First-principles data

* tetragonal Ba3SrMg4 [P4/mmm]: r2SCAN volume of the conventional unit cell 324.1 Å³, number of formula units Z 1, volume per atom 40.51 Å³
* trigonal PbSiTeO6 [P312]: HSE06 unit cell volume (9 atoms) 117.7 Å³
* Ba5HfN4F2 [Amm2]: r2SCAN unit cell volume (24 atoms) 527.8 Å³, volume per atom 21.99 Å³
* orthorhombic PbCl2: PBEsol volume of the unit cell (12 atoms) 306.4 Å³
* hexagonal Ce8CoGa3 [P63mc]: r2SCAN unit cell volume 597.1 Å³, number of formula units Z 2
* cuprite Cu2O: r2SCAN+D3(BJ)-ATM cell volume V (Z = 2) 75.78 Å³, volume per atom 12.63 Å³
* orthorhombic ordered Ba0.5Sr1.5CoPdN [Fmmm]: PET-MAD-S 1.6 (machine-learned potential) unit cell volume 830.8 Å³, number of atoms in the cell 40
* hexagonal Al2CO [P-6m2]: PBE volume of the conventional unit cell 42.75 Å³, number of formula units Z 1
* tetragonal GdRhP [I41md]: r2SCAN unit cell volume (Z = 4) 225.8 Å³
* orthorhombic RbTaWO6 [Imma]: r2SCAN unit cell volume (Z = 4) 555.8 Å³
* Mg2YZn3 [P4/mmm]: PBEsol unit cell volume 111.6 Å³, number of atoms in the cell 6
* monoclinic FeTiTa2O8 [P2]: PBE volume of the conventional unit cell (Z = 1) 136.0 Å³
* orthorhombic BaAlGaSe4 [Ama2]: r2SCAN unit cell volume 820.9 Å³, number of formula units Z 4
* NbMoSi [P-62m]: HSE06 volume of the conventional unit cell 136.4 Å³, number of atoms in the cell 9
* tetragonal HfVGe [P4/nmm]: r2SCAN volume of the conventional unit cell (Z = 2) 98.39 Å³, volume per atom 16.40 Å³
* monoclinic TaCu [C2/m]: PET-OMat-S (machine-learned potential) unit cell volume 307.9 Å³, number of formula units Z 10
* trigonal ordered Mg0.25Cd0.25Zn0.5S [P3m1]: PET-OMat-S (machine-learned potential) unit cell volume 179.0 Å³, number of atoms in the cell 8
* Ag2GaBiGeO6 [C2]: PBEsol volume of the conventional unit cell 320.3 Å³, number of formula units Z 2, volume per atom 14.56 Å³
* tetragonal MgZnF4 [I41/amd]: PBE volume of the conventional unit cell 255.5 Å³, number of formula units Z 4
* orthorhombic Fe2AlB2 [Cmmm]: PBE unit cell volume (Z = 2) 92.36 Å³, volume per atom 9.236 Å³
* rhombohedral Sc2Mg3Co3 [R-3m]: r2SCAN volume of the conventional unit cell (hexagonal axes, Z = 3) 424.1 Å³
* hexagonal Y6CuBi2 [P-62m]: r2SCAN+rVV10 unit cell volume 252.8 Å³, number of atoms in the cell 9
* tetragonal InZrCN [P4/mmm]: AM05 cell volume 51.23 Å³, number of formula units Z 1, volume per atom 12.81 Å³
* rhombohedral Ga2Al2BAs5 [R3m]: PET-OMAD-S (machine-learned potential) cell volume (hexagonal axes, Z = 3) 628.7 Å³